First-principles data

With DFT (PBEsol), we obtain for tetragonal CoNi2Fe (P4/mmm) a unit cell volume of 42.33 Å³ and a number of formula units Z of 1.
Calculations on monoclinic BeZnHg3Te5 (Pm) with PET-OMAD-S (machine-learned potential) yield a unit cell volume (Z = 2) of 612.7 Å³.
Calculations on rhombohedral Ni4AuCuSn2 (R-3m) with PET-OMat-S (machine-learned potential) yield a unit cell volume (hexagonal axes) of 338.0 Å³ and a number of atoms in the cell of 24.
Calculations on monoclinic ZrMoN2 (C2/m) with DFT (PBEsol) yield a unit cell volume of 264.0 Å³, a number of formula units Z of 6 and a volume per atom of 11.00 Å³.
With r²SCAN+U, we obtain for trigonal KTi3Si2O(PO4)6 (P-31c) a unit cell volume (Z = 2) of 1029 Å³.
With DFT (PBEsol), we obtain for tetragonal IrCu4Ag4 (I4/mmm) a unit cell volume of 252.9 Å³, a number of formula units Z of 2 and a volume per atom of 14.05 Å³.
With MACE-MPA-0 (machine-learned potential), we obtain for tetragonal Sc2AuO2 (I4/mmm) (remark: doubtful: it relaxed to a cell whose proportions differ from the given one's by over 8%) a unit cell volume of 155.1 Å³ and a number of formula units Z of 2.
Calculations on CdZrO3 (Pm-3m) with DFT (PBEsol) yield a unit cell volume of 68.40 Å³ and a number of formula units Z of 1.